Simulation summary

At the r2SCAN level, Ni in an interstitial position in Cu$_3$N$_5$Sr$_6$ in P4$_2$mc, no. 105 shows a binding energy of one added Ni atom of -1.23 eV, a volume that one added Ni atom takes up of 20.0 Å³ and a change of the cell's net moment with one Ni atom added of 0.00 μB.